Crystal, Space group, Theory, Remark, Magnetic moment [μB/formula unit]
CaB2C6, P6/mmm, r2SCAN+rVV10, -, 0.00
WFeIr6, P4/mmm, r2SCAN meta-GGA, -, 0.00
PbYCuS3, No. 62, r2SCAN+rVV10, -, 0.00
W3CrNi4B4, No. 31, r2SCAN meta-GGA, the magnetic order is undecided, 0.00
ZnGe2MoO8, No. 3, r2SCAN meta-GGA, -, 0.00
L12 NiPt3, Pm-3m, GGA-PBE, other calculations of this phase find no net moment, 0.96
BaLuHgF7, I4mm, r2SCAN meta-GGA, -, 0.00
Ti5Si4, Pnma, r2SCAN meta-GGA, -, 0.00
LiIr3Ge2, No. 62, r2SCAN meta-GGA, -, 0.00
YThPd2, No. 38, r2SCAN meta-GGA, -, 0.00
Ta2BeSi, No. 11, r2SCAN meta-GGA, -, 0.00
ScMnPb, P63/mmc, vdW-DF, another spin order may be lower, 2.86